DFT results

Crystal & Symmetry & Functional & Density [g/cm³] & Energy above competing phases [meV/atom] & Cohesive energy [eV/atom] & experiment \\
\hline
Br3CsMn & P63/mmc, #194 & r²SCAN & 4.29 & -33 & 3.20 & density 4.33 g/cm³ (CsNiCl3 type, X-ray density) \\